Simulation summary

We ran r²SCAN on hexagonal Mg₃BN₃ (magnesium boron nitride) in P6₃/m and found that its vibrational entropy (50 K) is 1.4 J/(mol K), its vibrational entropy (100 K) is 10.5 J/(mol K), its vibrational entropy (200 K) is 47.6 J/(mol K), its vibrational entropy (298 K) is 86.8 J/(mol K), its vibrational entropy (600 K) is 181.3 J/(mol K) and its vibrational entropy (1000 K) is 263.2 J/(mol K).